DFT results

With HSEsol, we obtain for CaCu2SiO4 (I-42m) a min. optical phonon freq. at Γ (imag. as negative) of 62.34 1/cm.

With GGA-PBEsol, we obtain for α-strontium metasilicate (C2/c) (+0.8% isotropic strain within the (100) plane) a min. optical phonon freq. at Γ (imag. as negative) of 83.60 1/cm.